DFT results

crystal; symmetry; functional; result
NaYCd2O4; I4/mmm; HSE06; "calculated least direct gap 2.87 eV; calculated band gap with spin-orbit coupling 1.96 eV"
KCuAl2Cl8; R-3; HSE06; "calculated least direct gap 4.52 eV; calculated band gap with spin-orbit coupling 4.43 eV"
Rb₂KNpO₄; #12; HSE06; calculated least direct gap 3.43 eV
Y₃Re₂O₁₀; #12; r2SCAN; "calculated least direct gap 0.67 eV; calculated band gap with spin-orbit coupling 0.45 eV"